{"compound": "Bi (01-12) (R-3m) with a Cu6Sn5 (110) (C2/c) overlayer", "method": "r2SCAN+rVV10", "minimum distance across the interface d_min [Å]": 2.70}